First-principles data

crystal; space group; method; relative total energy (P63/mmc phase taken as zero) [meV atom⁻¹]
ordered Hf0.5Zr0.5N; No. 123; RPA@r²SCAN; 60.39